Calculated properties

| crystal | space group | method | result |
|---|---|---|---|
| Al$_4$Nb$_4$Si$_7$C$_{14}$ | P3m1, trigonal | DFT (r2SCAN) | cell volume V 315.2 Å³; number of formula units Z 1; volume per atom 10.87 Å³ |
| YInSiMoS$_8$ | I$\bar{4}$m2, tetragonal | DFT (LDA) | cell volume V (24 atoms) 551.3 Å³ |
| MgCaTe$_2$ | P4/mmm, tetragonal | vdW-DF3-opt2 | cell volume V 116.9 Å³; number of atoms in the cell 4; volume per atom 29.22 Å³ |
| CoMo$_2$Ge | F$\bar{4}$3m, cubic | SevenNet-0 (machine-learned potential) | cell volume V 231.8 Å³; number of formula units Z 4; volume per atom 14.49 Å³ |
| B7P2As3Sb2 | R3m | DFT-PBEsol | cell volume V (hexagonal axes) 594.4 Å³; number of formula units Z 3 |
| Sc2RuIr | Fm-3m | DFT (r2SCAN) | cell volume V (16 atoms) 261.9 Å³ |
| Ta$_2$S$_3$ | Pm, monoclinic | r2SCAN+rVV10 | cell volume V (20 atoms) 352.6 Å³ |
| Sn2PbSi3Ge6 | Cm | PET-OMAD-S (machine-learned potential) | cell volume V 600.8 Å³; number of formula units Z 2 |
| U$_2$CeK$_3$O$_9$ | P3m1, trigonal | r2SCAN+U | cell volume V (Z = 1) 242.2 Å³ |
| Mg$_2$KAsS | I$\bar{4}$m2, tetragonal | DFT-PBE | cell volume V 299.5 Å³; number of formula units Z 2; volume per atom 29.95 Å³ |
| Ni$_5$Co$_2$Fe | P2/m, monoclinic | EAM (force field) | cell volume V (8 atoms) 88.31 Å³; volume per atom 11.04 Å³ |
| CuO2 | Cmcm | PBE+D3(BJ) | cell volume V (12 atoms) 116.0 Å³; volume per atom 9.666 Å³ |
| Sc$_2$Ge$_2$Se$_7$ | C2/m, monoclinic | MACE-MPA-0 (machine-learned potential) | cell volume V 625.1 Å³; number of atoms in the cell 22; volume per atom 28.41 Å³ |
| TiMg$_2$O$_4$ | P4$_1$22, tetragonal | r2SCANh | cell volume V (Z = 4) 297.6 Å³ |
| GaPtZr | P$\bar{6}$2m, hexagonal | DFT (r2SCAN) | cell volume V (Z = 3) 158.4 Å³ |
| MgPtHf$_4$ | C2/m, monoclinic | DFT-PBEsol | cell volume V 238.1 Å³; number of atoms in the cell 12 |
| Li2CePN | I4/mcm | DFT (r2SCAN) | cell volume V (Z = 4) 311.6 Å³; volume per atom 15.58 Å³ |
| Zn$_2$Cd$_3$Se$_2$Te$_3$ | R3m, rhombohedral | Stillinger-Weber (force field) | cell volume V (hexagonal axes, 30 atoms) 875.3 Å³ |
| Tl2SiF6 | Fm-3m | DFT (r2SCAN) | cell volume V (Z = 4) 601.6 Å³; volume per atom 16.71 Å³ |
| PbSi$_3$C$_2$Ge$_2$ | Amm2, orthorhombic | DFT (r2SCAN) | cell volume V 274.4 Å³; number of formula units Z 2 |
| Ni$_4$Ru$_4$WMo | Amm2, orthorhombic | DFT-PBEsol | cell volume V (20 atoms) 252.7 Å³ |
| Ga$_5$Co$_2$Ge | C2/m, monoclinic | DFT (r2SCAN) | cell volume V (32 atoms) 492.2 Å³ |
| Ni$_2$CoSi$_6$ | Immm, orthorhombic | DFT-PBEsol | cell volume V (18 atoms) 228.9 Å³; volume per atom 12.72 Å³ |
| GaAuCa | Pnma, orthorhombic | DFT (r2SCAN) | cell volume V (Z = 4) 254.4 Å³ |
| cubic SnCaO$_3$ | - | DFT (r2SCAN) | cell volume V (Z = 1) 64.96 Å³ |
| YbUO2N | Pnma | DFT (r2SCAN) | cell volume V 288.2 Å³; number of atoms in the cell 20; volume per atom 14.41 Å³ |
| Ga$_4$CO$_4$ | Cmc2$_1$, orthorhombic | TPSS | cell volume V 502.6 Å³; number of atoms in the cell 36; volume per atom 13.96 Å³ |
| NbSi$_4$C$_2$Ge$_3$ | Imm2, orthorhombic | hybrid DFT (HSE06) | cell volume V (20 atoms) 327.3 Å³ |
| Ga$_7$N$_6$ | P3m1, trigonal | DFT (r2SCAN) | cell volume V 157.3 Å³; number of formula units Z 1; volume per atom 12.10 Å³ |
| Sr2TiBiO6 | P4/mmm | DFT-PBEsol | cell volume V (10 atoms) 138.8 Å³; volume per atom 13.88 Å³ |
| SnPb$_3$S$_4$ | Amm2, orthorhombic | optB86b-vdW | cell volume V (16 atoms) 403.0 Å³ |
| ZrTi2SiO8 | Cmmm | rigid-ion Morse (force field) | cell volume V 251.8 Å³; number of formula units Z 2 |